Calculated properties

crystal, symmetry, method, average linear thermal expansion coefficient at room temperature [ppm/°C], α_⊥c(300 K) [ppm/°C], α_c at room temperature [ppm/°C], Grüneisen γ(300 K), heat capacity at constant pressure (300 K) [J/(mol K)], entropy (298.15 K) [J/(mol K)]
ZrHfO₄, "I4₁/a, #88", PBEsol, 10.59, 8.893, 13.98, 2.121, 116.22, 115.50